Task: estimate the r2SCAN result for orthorhombic Rb2O3(ClO4) (space group No. 31) (remark: the magnetic order is undecided).
Answer: net magnetic moment μ 0.10 μB per atom

Task: estimate the PBE result for hexagonal FeTa3S6 (space group No. 182).
Answer: net magnetic moment μ 0.00 μB per atom